Computed values

crystal & space group & system & method & maximum S²σ/τ at 300 K [×10¹⁰ W/(m K² s)] & maximum S²σ/τ at 600 K [×10¹⁰ W/(m K² s)] & maximum S²σ/τ at 900 K [×10¹⁰ W/(m K² s)] \\
\hline
LaGaOS$_{2}$ & No. 57 & CB electrons & HSE06 + SOC & 3.4 & 10 & 19 \\